First-principles data

Within r²SCAN+rVV10, orthorhombic Hg3Te2S (Cmc2_1) (remark: may be too low, without LO-TO splitting) is found to have a phonon cutoff frequency of 260 1/cm.